| crystal | symmetry | case | experiment | functional | computed energy gap [eV] |
|---|---|---|---|---|---|
| RbClO3 | R3m | - | - | HSE06 | 6.66 |
| NaNCO | No. 160 | -1.5% biaxial strain parallel to (0001) | - | r2SCAN | 5.03 |
| BaCu2S2 | I4/mmm | -3% biaxial strain in the (001) plane | unstrained BaCu2S2 (α, Pnma): band gap = 2.3 eV | PBE | 0.49 |
| Cs2ZrF6 | No. 225 | - | - | HSE06 | 9.40 |